Simulation summary

When a dilute Ir solute in ZrPtGe (Pnma) is calculated with r2SCAN (remark: it replaces Pt), the dissolution enthalpy under solute-saturated conditions is 0.05 eV and the volume change of the host lattice is -1.1 Å³ per solute atom.